DFT results

Ni3Al4 with Pt on 10 of 24 Ni sites / r2SCAN / volume change on forming from the elements -2.87 % / heat of formation -0.813 eV/atom / energy above competing phases 0.037 eV/atom
Au8Al3 with Pd on 3 of 32 Au sites / r2SCAN / volume change on forming from the elements -2.31 % / heat of formation -0.331 eV/atom / energy above competing phases 0.0064 eV/atom
Cu10Sb3 with 2 of 6 Sb atoms replaced by In / r2SCAN / volume change on forming from the elements -10.6 % / heat of formation 0.0519 eV/atom / energy above competing phases 0.090 eV/atom
Ni3In in which Pt and Zn respectively replace 4 of 18 Ni and 1 of 6 In atoms / r2SCAN / volume change on forming from the elements -9.77 % / heat of formation -0.164 eV/atom / energy above competing phases 0.090 eV/atom
Ag9In4 in which Cu and Ga respectively replace 7 of 36 Ag and 3 of 16 In atoms / r2SCAN / volume change on forming from the elements -6.89 % / heat of formation -0.0396 eV/atom / energy above competing phases 0.028 eV/atom
CuSn with 4 of 10 Cu atoms replaced by Au / r2SCAN / volume change on forming from the elements -2.15 % / heat of formation -0.120 eV/atom / energy above competing phases -0.0067 eV/atom
AuZn3 in which Ag and Sn respectively replace 2 of 8 Au and 7 of 24 Zn atoms / r2SCAN (remark: it fails the test of stability) / volume change on forming from the elements 4.26 % / heat of formation -0.0405 eV/atom / energy above competing phases 0.093 eV/atom
AuIn2 in which Cu and Sb respectively replace 1 of 7 Au and 6 of 14 In atoms / r2SCAN (remark: it fails the test of stability) / volume change on forming from the elements -0.0872 % / heat of formation -0.1013 eV/atom / energy above competing phases 0.10 eV/atom
Au3In with 3 of 6 In atoms replaced by Pb / r2SCAN (remark: it fails the test of stability) / volume change on forming from the elements -1.52 % / heat of formation -0.0720 eV/atom / energy above competing phases 0.023 eV/atom
Ni2In in which Pt and Sn respectively replace 3 of 16 Ni and 1 of 8 In atoms / r2SCAN / volume change on forming from the elements -14.47 % / heat of formation -0.1612 eV/atom / energy above competing phases 0.1131 eV/atom
Cu7In3 with 6 of 28 Cu atoms replaced by Co / r2SCAN (remark: it fails the test of stability) / volume change on forming from the elements -8.86 % / heat of formation 0.0287 eV/atom / energy above competing phases 0.0586 eV/atom
CuAl with 2 of 10 Cu atoms replaced by Pd / r2SCAN / volume change on forming from the elements 0.330 % / heat of formation -0.366 eV/atom / energy above competing phases 0.013 eV/atom
Ag9In4 with Zn on 8 of 16 In sites / r2SCAN / volume change on forming from the elements -2.89 % / heat of formation -0.0245 eV/atom / energy above competing phases 0.013 eV/atom
Co2Al5 with Fe on 2 of 8 Co sites and Ga on 2 of 20 Al sites / r2SCAN / volume change on forming from the elements -7.72 % / heat of formation -0.348 eV/atom / energy above competing phases 0.0029 eV/atom
Pt2Al3 with 1 of 12 Al atoms replaced by Ga / r2SCAN / volume change on forming from the elements 0.834 % / heat of formation -1.05 eV/atom / energy above competing phases 0.0027 eV/atom
compound PdBi2 / r2SCAN / volume change on forming from the elements -13.1 % / heat of formation -57.9 kJ/mol / energy above competing phases 0.99 kJ/mol / Young's modulus 53.4 GPa / bulk modulus 57 GPa / shear modulus 20 GPa
compound AuZn3 / r2SCAN / volume change on forming from the elements -0.617 % / heat of formation -69.2 kJ/mol / energy above competing phases -23.2 kJ/mol / Young's modulus 88.1 GPa / bulk modulus 117 GPa / shear modulus 32 GPa
PdSn4 in which Ag and Pb respectively replace 1 of 4 Pd and 2 of 16 Sn atoms / r2SCAN / volume change on forming from the elements -2.03 % / heat of formation -0.1662 eV/atom / energy above competing phases 0.0234 eV/atom
Cu7In3 with 14 of 28 Cu atoms replaced by Zn / r2SCAN (remark: it fails the test of stability) / volume change on forming from the elements -4.71 % / heat of formation -0.00653 eV/atom / energy above competing phases 0.072 eV/atom
AuAl2 with 3 of 7 Au atoms replaced by Fe / r2SCAN (remark: it fails the test of stability) / volume change on forming from the elements 10.70 % / heat of formation -0.2583 eV/atom / energy above competing phases 0.0959 eV/atom
Au8Al3 with 5 of 12 Al atoms replaced by In / r2SCAN / volume change on forming from the elements -3.66 % / heat of formation -0.219 eV/atom / energy above competing phases 0.0079 eV/atom
FeSn / r2SCAN / volume change on forming from the elements -6.70 % / heat of formation 1.18 kJ/mol / energy above competing phases 1.18 kJ/mol / Young's modulus 134.900 GPa / bulk modulus 93.7 GPa / shear modulus 53.5 GPa
compound PtSn4 / r2SCAN / volume change on forming from the elements -4.62 % / heat of formation -155.0 kJ/mol / energy above competing phases -3.75 kJ/mol
Pd2In in which Ag and Zn respectively replace 6 of 16 Pd and 4 of 8 In atoms / r2SCAN (remark: it fails the test of stability) / volume change on forming from the elements -7.01 % / heat of formation -0.379 eV/atom / energy above competing phases 0.065 eV/atom
compound AuAl2 / r2SCAN / volume change on forming from the elements 9.94 % / heat of formation -139.8 kJ/mol / energy above competing phases -63 kJ/mol / Young's modulus 121 GPa / bulk modulus 119 GPa / shear modulus 46 GPa
PtAl / r2SCAN / volume change on forming from the elements -7.00 % / heat of formation -214 kJ/mol / energy above competing phases -15.8 kJ/mol
compound AgIn2 / r2SCAN / volume change on forming from the elements -3.84 % / heat of formation -12.63 kJ/mol / energy above competing phases -4.8 kJ/mol
CuSn in which Ag and Zn respectively replace 5 of 10 Cu and 1 of 10 Sn atoms / r2SCAN / volume change on forming from the elements 0.226 % / heat of formation 0.00705 eV/atom / energy above competing phases 0.045 eV/atom
PdAl with 1 of 12 Pd atoms replaced by Co / r2SCAN / volume change on forming from the elements -6.55 % / heat of formation -0.874 eV/atom / energy above competing phases 0.027 eV/atom
Ni2In3 with 1 of 8 Ni atoms replaced by Fe / r2SCAN / volume change on forming from the elements -11.22 % / heat of formation -0.1618 eV/atom / energy above competing phases 0.0378 eV/atom
Ag3Sn in which Zn and Ga respectively replace 7 of 18 Ag and 1 of 6 Sn atoms / r2SCAN (remark: it fails the test of stability) / volume change on forming from the elements -1.84 % / heat of formation 0.0525 eV/atom / energy above competing phases 0.075 eV/atom
AuAl2 in which Pt and Sn respectively replace 1 of 7 Au and 7 of 14 Al atoms / r2SCAN (remark: it fails the test of stability) / volume change on forming from the elements 5.48 % / heat of formation -0.329 eV/atom / energy above competing phases 0.070 eV/atom